WC gives AmO2 (space group No. 225) a total spin moment of 5.00 μB/formula unit.
DFT-r2SCAN predicts that Li2Ga3SbO8 (space group No. 212) has a total spin moment of 0.00 μB per formula unit.
DFT-r2SCAN predicts that HfTa3C2 (space group No. 156) (remark: the magnetic order is undecided) has a net magnetic moment of 0.27 μB/formula unit.
r²SCAN+rVV10 gives YPd5Sn (space group Pnma) a total spin moment per formula unit of 0.00 μB.
DFT-HSE06 gives Ca4MgCo3S8 (space group Fmm2) (remark: another spin order may be lower) a total spin moment of 7.00 μB/formula unit.
DFT-r2SCAN predicts that NiCoSe4 (space group No. 62) (remark: the magnetic order is undecided) has a magnetic moment of 0.00 μB per formula unit.
DFT-HSE06 gives Y5TaWO12 (space group No. 5) a total spin moment of 0.00 μB/formula unit.
r²SCAN+rVV10 predicts that LaYOSe2 (space group No. 11) has a net moment per formula unit of 0.00 μB.
r²SCAN+rVV10 predicts that BaGeO(TeO3)2 (space group No. 40) has a net magnetic moment of 0.00 μB per formula unit.
DFT-r2SCAN gives TlY2BiO7 (space group No. 5) a total magnetic moment per formula unit of 0.00 Bohr magnetons.
r²SCAN+rVV10 gives GeReF8 (space group No. 127) a total magnetic moment of 0.00 μB/formula unit.
DFT-r2SCAN gives BiCo6InN2 (space group No. 123) (remark: another spin order may be lower) a net magnetic moment of 6.28 μB per formula unit.
DFT-r2SCAN predicts that HfTiCr3As5 (space group R3m) has a net magnetic moment of 0.00 μB/formula unit.
DFT-r2SCAN predicts that Li2MgSiS4 (space group No. 33) has a magnetic moment of 0.00 μB per formula unit.
DFT-r2SCAN gives GdCuIn (space group P-62m) (remark: doubtful: it relaxed to a cell whose proportions differ from the given one's by over 8%) a total spin moment per formula unit of 7.70 μB.
r²SCAN+U gives GeVCl4 (space group No. 24) a magnetic moment of 0.00 μB/formula unit.
DFT-PBE predicts that Hf2Ta3CrC6 (space group No. 8) (remark: another spin order may be lower) has a magnetic moment of 1.89 μB per formula unit.
r²SCANh predicts that LuNbO4 (space group P2/c) has a magnetic moment of 0.00 μB per formula unit.
DFT-PBE predicts that NiPd8As (space group No. 12) has a total magnetic moment of 0.00 μB/formula unit.
revTPSS predicts that D023-ZrGa3 has a net magnetic moment of 0.00 μB per formula unit.
r²SCAN+U predicts that LuFe2O4 (space group No. 8) has a net magnetic moment of 0.52 μB/formula unit.
DFT-r2SCAN gives Pb2GeO6 (space group No. 150) a total spin moment of 0.00 μB per formula unit.
rVV10 gives WCl4 (space group C2/m) a magnetic moment per formula unit of 0.00 μB.
r²SCAN+rVV10 predicts that SrLaAsTe (space group No. 160) has a magnetic moment per formula unit of 0.00 μB.
DFT-r2SCAN predicts that Pd3InBiSe2 (space group No. 166) has a net magnetic moment of 0.00 μB per formula unit.
DFT-r2SCAN predicts that EuTl3 (space group No. 221) has a total spin moment per formula unit of 0.00 μB.
DFT-PBEsol gives Heusler NbCo2Al a net moment per formula unit of 2.00 μB.
DFT-r2SCAN gives Cu2Mg3ZnO6 (space group No. 12) a net magnetic moment of 0.00 μB per formula unit.
PBEsol+SOC gives UIn (space group No. 123) (remark: doubtful; another spin order may be lower) a magnetic moment of 1.47 μB/formula unit.
PBE+D2 predicts that Mn4O3S3 (space group R32) has a net magnetic moment of 0.00 μB per formula unit.
r²SCAN+rVV10 gives Mn2Pd3 (space group I4/mmm) (remark: not the ground state) a magnetic moment per formula unit of 9.29 μB.
DFT-r2SCAN predicts that Ag2GeTeS2 (space group No. 44) has a net magnetic moment of 0.00 μB/formula unit.